## Al2BaGeO6 [R-3, rhombohedral]
MACE-MPA-0+D3(BJ) (machine-learned potential) results
remark: without LO-TO splitting
highest Γ-point phonon frequency: 625 cm^-1

## AlCrAc2O6 [P4/mmm, tetragonal]
DFT (PBEsol) results
remark: not the ground state; without LO-TO splitting
highest Γ-point phonon frequency: 714 cm^-1